DFT-r2SCAN run on Hg2CN2Cl2 (space group P2_1/c) finished: conventional cell volume (28 atoms) = 570.6 Å³
r2SCAN+rVV10 run on Sr5Sb3 (space group P6_3/mcm) finished: volume of the conventional unit cell = 579.7 Å³, number of atoms in the cell = 16
DFT-PBE run on TaScO4 (space group P-4m2) finished: volume of the unit cell = 64.99 Å³, number of atoms in the cell = 6
MACE-MPA-0 (machine-learned potential) run on ZnBeS2 (space group R3m) finished: conventional cell volume (hexagonal axes, Z = 3) = 207.9 Å³
MS-B86bl run on GaZnZrHf (space group I-4m2) finished: unit cell volume (Z = 2) = 144.6 Å³
MACE-MPA-0 (machine-learned potential) run on Mg3CO (space group Cmme) finished: conventional cell volume = 280.3 Å³, number of formula units Z = 4
r2SCAN+U run on CuCdPu2O8 (space group Cmmm) finished: conventional cell volume (Z = 2) = 311.3 Å³
DFT-r2SCAN run on CeRbCsF6 (space group P-31c) finished: volume of the unit cell (18 atoms) = 443.9 Å³
DFT-r2SCAN run on CdSrO2 (space group P6_3mc) finished: conventional cell volume = 135.8 Å³, number of atoms in the cell = 8
DFT-r2SCAN run on V2ScB4 (space group Immm) finished: volume of the conventional unit cell (14 atoms) = 130.9 Å³
r2SCAN+rVV10 run on W3Nb2S2 (space group I4/mmm) finished: volume of the unit cell (14 atoms) = 231.4 Å³
DFT-PBE run on SnGaCaH (space group P3m1) finished: unit-cell volume (4 atoms) = 82.93 Å³